Computed values

Q: What does PBEsol give for barium strontium zirconium oxide (Ba2SrZr3O9) (Pmm2)?
A: The unit-cell volume (15 atoms) is 216.8 Å³ and the volume per atom is 14.46 Å³.

Q: What does r²SCAN give for Sn2Pb2S3Te (Pmm2)?
A: The volume of the conventional unit cell is 224.9 Å³ and the number of formula units Z is 1.

Task: estimate the r²SCAN result for Rb3CO3F (R-3c).
Answer: conventional cell volume (hexagonal axes, Z = 6) 898.6 Å³

Q: What does GFN1-xTB (tight binding) give for Pb4SSe2Te (C2/m)?
A: The unit cell volume (16 atoms) is 416.5 Å³.